First-principles data

[DFT-r2SCAN] Sc2NpPuO8 (Cmmm): m*h,a = 1.8 m_e, m*h,b = 38 m_e
[r2SCAN+rVV10] C13H10N2O4 (P2_1, No. 4): m*h,b = 3.1 m_e, m*h,a = 5.7 m_e
[r2SCAN+rVV10] C16H10N2O3 (P-1, No. 2): effective mass of holes in a direction inclined at 18° to [1−10] = 2.0 m_e, effective mass of holes in a direction inclined at 24° to [110] = 5.9 m_e
[DFT-r2SCAN] CaAgAsO4 (Cmcm, No. 63): hole eff. mass (c direction) = 1.0 m_e, m*h,b = 1.7 m_e, m*h,a = 7.2 m_e
[DFT-r2SCAN] Na4CaP2 (R-3m, No. 166): mh* (ab plane) = 2.3 m_e, hole eff. mass (c direction) = 0.36 m_e
[r2SCAN+rVV10] CaN2I2 (C2/m): m*h,a = 0.85 m_e, m*h,b = 0.94 m_e
[r2SCAN+rVV10] C14H19N2O2 (Cc, No. 9): hole eff. mass (c direction) = 15 m_e
[r2SCAN+rVV10] Na2PHS4 (Pmn2_1, No. 31): m*h,b = 0.65 m_e, m*h,a = 4.1 m_e, hole eff. mass (c direction) = 26 m_e
[r2SCAN+rVV10] Ba3V4S13 (C2/c): hole eff. mass (8° from bc-plane normal) = 2.3 m_e, m*h,b = 2.5 m_e, hole effective mass mh* at 8° from [001] = 5.2 m_e
[r2SCAN+U] RbIn2CrF6 (Pnnm): m*h,a = 3.0 m_e, hole eff. mass (c direction) = 6.4 m_e, m*h,b = 7.7 m_e
[r2SCAN+U] Mn3Fe(PO4)4 (Cm, No. 8): m*h,b = 0.74 m_e, hole eff. mass (c direction) = 8.0 m_e, m*h,a = 22 m_e
[r2SCAN+rVV10] NaBa3NbS6 (R-3c, No. 167): mh* (ab plane) = 3.0 m_e, hole eff. mass (c direction) = 1.7 m_e
[r2SCAN+rVV10] NaSbI4 (C2/m, No. 12): m*h,b = 1.2 m_e, hole eff. mass (16° from bc-plane normal) = 1.6 m_e, hole effective mass mh* at 16° from [001] = 2.3 m_e
[r2SCAN+rVV10] C4H6Ag2Mo4N6O13 (P-1, No. 2): [101] hole mass = 1.9 m_e
[r2SCAN+rVV10] FrCuAu2S2 (C2/m, No. 12): hole effective mass at 7° from the a axis = 0.39 m_e, m*h,b = 0.53 m_e, effective mass of holes at 7° to the ab-plane normal = 1.7 m_e
[r2SCAN+U+rVV10] Rb3Mn2GeBr9 (P-3m1, No. 164): mh* (ab plane) = 0.84 m_e, hole eff. mass (c direction) = 6.5 m_e
[DFT-r2SCAN] Mg2Te3O8 (C2/c, No. 15): [10−1] hole mass = 0.82 m_e, m*h,b = 3.4 m_e, effective mass of holes in a direction inclined at 5° to [101] = 4.5 m_e
[r2SCAN+rVV10] Cs2Pb3Br8 (C2/m, No. 12): effective mass of holes at 30° to the ab-plane normal = 5.3 m_e, m*h,b = 6.9 m_e, effective mass of holes in a direction inclined at 10° to [10−1] = 14 m_e
[r2SCAN+rVV10] VSbF10 (P-1, No. 2): m*h,a = 2.2 m_e
[r2SCAN+rVV10] NaNpH2Cl8 (P-1, No. 2): m*h,b = 4.8 m_e, mh* (⊥ ab plane) = 38 m_e
[DFT-r2SCAN] RbGaCr2O8 (C2/m, No. 12): m*h,b = 1.4 m_e, effective mass of holes in a direction inclined at 18° to [10−1] = 6.3 m_e, effective mass of holes in a direction inclined at 22° to [101] = 21 m_e
[r2SCAN+rVV10] C2H12FFeN6O8S2 (C2/c, No. 15): hole eff. mass (c direction) = 5.3 m_e, m*h,b = 24 m_e, effective hole mass mh along the reciprocal axis a* = 35 m_e
[r2SCAN+rVV10] Rb4GaBr5 (I4, No. 79): mh* (ab plane) = 21 m_e, hole eff. mass (c direction) = 0.68 m_e
[r2SCAN+rVV10] H2O (dihydrogen monoxide) (C222_1, No. 20): hole eff. mass (c direction) = 2.5 m_e, m*h,b = 5.9 m_e, m*h,a = 10 m_e
[r2SCAN+U+rVV10] ZrVBr6 (P-31m, No. 162): mh* (ab plane) = 19 m_e
[DFT-r2SCAN] BaYAgS3 (Cmcm, No. 63): m*h,a = 0.54 m_e, hole eff. mass (c direction) = 1.2 m_e, m*h,b = 1.6 m_e
[DFT-r2SCAN] Mg3(BO3)(OH)2F (Pm, No. 6): hole effective mass mh* at 15° from [001] = 26 m_e
[r2SCAN+rVV10] C8H12CuN4O6V2 (P21/c): m*h,b = 32 m_e
[r2SCAN+rVV10] CmHAt2 (P63/mmc): mh* (ab plane) = 1.2 m_e, hole eff. mass (c direction) = 1.0 m_e
[r2SCAN+U+rVV10] Rb2MnFeBr6 (C2/m, No. 12): mh* (⊥ ab plane) = 2.9 m_e, m*h,b = 3.1 m_e
[r2SCAN+rVV10] K2NaUSe4 (P2/m): mh* (⊥ ab plane) = 2.2 m_e, m*h,b = 2.2 m_e, m*h,a = 5.3 m_e
[DFT-r2SCAN] Nd4FeOS6 (P6_3mc, No. 186): mh* (ab plane) = 38 m_e, hole eff. mass (c direction) = 7.1 m_e